LuTiGa intermetallic (P4/nmm) | MACE-MPA-0 (machine-learned potential) (remark: doubtful: it relaxed to a cell whose proportions differ from the given one's by over 8%) | volume of the conventional unit cell (Z = 2) 123.9 Å³
HfW intermetallic (Pm-3m) | GGA-PBE | unit-cell volume 37.12 Å³ | number of atoms in the cell 2 | volume per atom 18.56 Å³
CuAu-ordered Ga2SbAs (P-4m2) | PET-OMat-S (machine-learned potential) | cell volume 107.5 Å³ | number of atoms in the cell 4
CuSbTe2 (P3m1) | HSEsol | volume of the conventional unit cell (Z = 1) 110.2 Å³
SnPb5S3Te3 (Cm) | PET-OMat-S (machine-learned potential) | unit cell volume 756.8 Å³ | number of atoms in the cell 24
SrPd4Bi2 intermetallic (P42/mnm) | r²SCAN | unit cell volume 300.3 Å³ | number of formula units Z 2
Ta4Se5S3 (Cm) | r²SCAN+D3(BJ) | cell volume 511.3 Å³ | number of formula units Z 2
zirconium tantalum aluminum carbide ZrTa2AlC2 (P63/mmc) | r²SCAN | volume of the unit cell 167.0 Å³ | number of formula units Z 2
Pt2Al3 intermetallic (P-3m1) | PET-OMat-S (machine-learned potential) | unit cell volume 81.41 Å³ | number of formula units Z 1
antiferrodistortive STO | MACE-MPA-0+D3(BJ) (machine-learned potential) | volume of the unit cell (20 atoms) 240.0 Å³
scandium yttrium oxide ScYO2 (R-3m) | PBEsol+U | conventional cell volume (hexagonal axes, 12 atoms) 183.4 Å³ | volume per atom 15.28 Å³
Li2AgGeF8 (Cmmm) | r²SCAN | unit cell volume 273.8 Å³ | number of atoms in the cell 24
Mn3SnC (Pm-3m) | GGA-PBE | unit cell volume (Z = 1) 59.10 Å³
LaVO4 (lanthanum vanadate) (I41/a) | HSE | volume of the conventional unit cell 321.1 Å³ | number of formula units Z 4
Ba2MgTe3 (P-6) | GGA-PBE | unit cell volume 311.9 Å³ | number of atoms in the cell 6
cerium thorium oxide CeTh2O6 (P-3m1) | r²SCAN+U | volume of the unit cell 128.2 Å³ | number of formula units Z 1 | volume per atom 14.25 Å³
Ti3TaNb2W3Al3 (Cmm2) | PET-OMAD-S (machine-learned potential) | unit cell volume (Z = 2) 388.0 Å³
SrCaMn2Bi4 (P4mm) | SevenNet-0 (machine-learned potential) (remark: not the ground state) | volume of the unit cell 232.1 Å³ | number of atoms in the cell 8
Co8Ge3As5 (Pm) | r²SCAN | cell volume V 207.5 Å³ | number of formula units Z 1
Al3PAs2 (P63mc) | MACE-MPA-0 (machine-learned potential) | cell volume V (12 atoms) 270.6 Å³
yttrium aluminum antimonide Y5AlSb6 (R3) | r²SCAN | cell volume V (hexagonal axes, 36 atoms) 1285 Å³ | volume per atom 35.70 Å³
InO(OH) (indium oxyhydroxide) (P213) | r²SCAN | unit-cell volume (16 atoms) 152.5 Å³
ruthenium boride Ru2B3 (P63/mmc) | PET-OMat-S (machine-learned potential) | conventional cell volume 94.56 Å³ | number of formula units Z 2
lanthanum tantalum silicide LaTaSi (P4/nmm) | r²SCAN | cell volume 138.7 Å³ | number of formula units Z 2 | volume per atom 23.11 Å³